Hf3Se2S3Te (P1) by r²SCAN+D3(BJ) => volume of the conventional unit cell (Z = 1) 226.5 Å³
Nd2CrO4 (I4/mmm) by DFT (r2SCAN) => unit cell volume 195.2 Å³, number of formula units Z 2
Cu₃CaYS₄ (P4̄3m, No. 215) by DFT-PBEsol => unit cell volume 194.2 Å³, number of formula units Z 1
WGeSi (Cmmm) by PET-OMat-S (machine-learned potential) => cell volume V 174.3 Å³, number of formula units Z 4
W₄Nb₂C₃Si₃ (P3m1, No. 156) by DFT-PBEsol => volume of the unit cell 152.9 Å³, number of atoms in the cell 12
KNaAu2Te2 (Ibam) by vdW-DF3-opt2 => unit cell volume 786.2 Å³, number of atoms in the cell 24, volume per atom 32.76 Å³
Sr₄Ag₇Se₈ (P3m1, No. 156) by DFT (r2SCAN) => unit cell volume 489.6 Å³, number of atoms in the cell 19
Sn6N (P-31c) by rev-vdW-DF2 => cell volume V (Z = 2) 332.7 Å³, volume per atom 23.77 Å³
Sr₂Rh (Fm3̄m, No. 225) by DFT (r2SCAN) => unit cell volume (12 atoms) 389.0 Å³
α-Ga2O3 (R-3c) by hybrid DFT (HSE06) => unit cell volume (hexagonal axes) 290.1 Å³, number of formula units Z 6
CdZn₃Se₄ (P3m1, No. 156) by DFT-PBE => unit cell volume 206.3 Å³, number of formula units Z 1
Al₄PAs₃ (Pmm2, No. 25) by MACE-MPA-0 (machine-learned potential) => conventional cell volume 181.3 Å³, number of formula units Z 1, volume per atom 22.66 Å³